First-principles data

When the C_O–Be_Ga complex in β-gallia is calculated with HSE06 (remark: Be_Ga–C_O(+5) has rearranged away from the named sites; Be_Ga–C_O(+5) may not be converged), the transition level (+3/+5) above Ev is 2.20 eV and the transition level (+3/+5) below Ec is 1.99 eV.

We ran HSE06 on the Va_Cu defect in tetragonal AgCuHgGeS4 [#82] and found that its acceptor level (−1/0) above Ev is 0.04 eV and its acceptor level (−1/0) below Ec is 0.99 eV.

We ran r²SCAN with HSE06 band edges on the N_O defect in monoclinic aluminum orthovanadate [#12] (Wyckoff 4i, at 0.14 0 0.01 in direct coordinates) (remark: further charges may be stable) and found that its triple donor level (+2/+3) above Ev is 1.30 eV and its triple donor level (+2/+3) below Ec is 2.57 eV.

When the Va_O defect in triclinic lutetium pyrogermanate [#2] (Wyckoff 2i, at 0.04 0.9 0.64 in direct coordinates) is calculated with r²SCAN with HSE06 band edges (remark: further charges may be stable), the transition level (0/+2) above Ev is 3.22 eV and the transition level (0/+2) below Ec is 2.09 eV.

We ran DD-RSH-CAM on Si on B's site in dolomite-type BaTi(BO3)2 [R-3] (remark: further charges may be stable; The perfect crystal gains by a distortion that a defect or a carrier set off in another calculation, so it is probably unstable at 0 K, and these numbers are for the undistorted form) and found that its donor level (0/+1) above Ev is 3.96 eV.

When the H_i defect in rhombohedral KDyS2 [#166] is calculated with HSE06 (remark: 4f levels left out), the transition level (−1/+1) above Ev is 2.16 eV and the transition level (−1/+1) below Ec is 1.06 eV.

We ran HSE06 on the Y_La–Ge_La complex in A-lanthanum(III) oxide (remark: Ge_La–Y_La(-1) has rearranged away from the named sites; the host may rearrange around Ge_La–Y_La(-1); the host may rearrange around Ge_La–Y_La(-3)) and found that its transition level (−3/−1) above Ev is 4.48 eV and its transition level (−3/−1) below Ec is 0.83 eV.

When the H_i defect in orthorhombic CsAsSe2 [#61] is calculated with HSE06, the transition level (−1/+1) above Ev is 0.99 eV and the transition level (−1/+1) below Ec is 1.01 eV.

When Sm on Na's site in Na2CuH3 [Cmce] (site 8f at 0 0.05 0.15) is calculated with HSE06 (remark: 4f levels left out), the double acceptor level (−2/−1) above Ev is 3.60 eV and the double acceptor level (−2/−1) below Ec is 0.05 eV.

When the Va_Te defect in tetragonal ordered ZnTe0.5Se0.5 [#122] is calculated with HSE06, the transition level (0/+2) above Ev is 1.16 eV, the transition level (0/+2) below Ec is 1.13 eV, the transition level (−2/0) above Ev is 1.86 eV and the transition level (−2/0) below Ec is 0.42 eV.

We ran r²SCAN with HSE06 band edges on the Al_Ti defect in tetragonal Cu2MgTiS4 [#121] and found that its acceptor level (−1/0) above Ev is 0.16 eV and its acceptor level (−1/0) below Ec is 1.79 eV.

When the Zr_Sc defect in orthorhombic scandium tungstate is calculated with HSE06 (remark: further charges may be stable), the donor level (0/+1) above Ev is 5.12 eV and the donor level (0/+1) below Ec is 0.63 eV.

We ran r²SCAN with HSE06 band edges on the N_Ge defect in type-II clathrate germanium [#227] (Wyck. 8a, frac. coords. 0.12 0.12 0.12) and found that its donor level (0/+1) above Ev is 1.37 eV and its donor level (0/+1) below Ec is 0.05 eV.

We ran r²SCAN+rVV10 with HSE06 band edges on the F_Se defect in tetragonal Ga2TeSe2 [#109] and found that its transition level (−1/+1) above Ev is 1.23 eV and its transition level (−1/+1) below Ec is 1.30 eV.

When the Mn_In defect in spinel AgIn5S8 (16e (0.63, 0.63, 0.63)) is calculated with HSE06, the donor level (0/+1) above Ev is 0.35 eV, the donor level (0/+1) below Ec is 0.59 eV, the acceptor level (−1/0) above Ev is 0.76 eV and the acceptor level (−1/0) below Ec is 0.19 eV.

We ran HSE06 on the Mg_V defect in orthorhombic CuMgVO4 [#63] and found that its triple acceptor level (−3/−2) above Ev is 2.59 eV and its triple acceptor level (−3/−2) below Ec is 0.05 eV.

When the H_i defect in orthorhombic BiMg2O2(PO4) [#62] is calculated with DD-RSH-CAM, the transition level (−1/+1) above Ev is 4.91 eV and the transition level (−1/+1) below Ec is 1.65 eV.

When a substitutional Pt impurity at the In site (Pt_In) in glassy InGaZnO (atomic ratio In:Ga:Zn:O = 14.3:14.3:14.3:57.1) (site-averaged) is calculated with r2SCAN (remark: the same calculation in HSE06 failed its lab check; a learned potential made the glass), the donor level (0/+1) above Ev is 1.11 eV, the acceptor level (−1/0) above Ev is 1.61 eV, the double acceptor level (−2/−1) above Ev is 2.51 eV, the triple acceptor level (−3/−2) above Ev is 1.97 eV and the transition level (−3/−1) above Ev is 2.24 eV.

We ran HSE06 on the N_O defect in triclinic ordered Hf0.5Ti0.5O2 [#2] (Wyckoff 2i, at 0.22 0.08 0.88 in direct coordinates) (remark: further charges may be stable) and found that its transition level (+1/+3) above Ev is 1.71 eV, its transition level (+1/+3) below Ec is 3.24 eV, its donor level (0/+1) above Ev is 1.92 eV, its donor level (0/+1) below Ec is 3.04 eV, its acceptor level (−1/0) above Ev is 2.18 eV and its acceptor level (−1/0) below Ec is 2.78 eV.

We ran HSE06 on N on O's site in Ba2CaPd3O6 [Fmmm] (site 16m at 0 0.12 0.19) and found that its acceptor level (−1/0) above Ev is 1.39 eV and its acceptor level (−1/0) below Ec is 1.67 eV.

When the F_O–Cl_O complex in α-aluminium oxide is calculated with r2SCAN (remark: a lower state of Cl_O–F_O(+3) may be missing), the triple donor level (+2/+3) above Ev is -0.22 eV.

We ran r2SCAN on the Va_O–F_O complex in monoclinic zirconium oxide and found that its triple donor level (+2/+3) above Ev is 2.76 eV, its double donor level (+1/+2) above Ev is 3.12 eV, its donor level (0/+1) above Ev is 3.88 eV and its acceptor level (−1/0) above Ev is 4.21 eV.

We ran DD-RSH-CAM on interstitial H in InAlN2 [Pmc21] and found that its donor level (0/+1) above Ev is 2.86 eV and its donor level (0/+1) below Ec is 0.03 eV.

When the As_S defect in orthorhombic iridium(IV) sulfide [#62] (4c lattice site at (0.26, 0.25, 0.68) in reduced coordinates) is calculated with HSE06, the acceptor level (−1/0) above Ev is 0.05 eV and the acceptor level (−1/0) below Ec is 1.08 eV.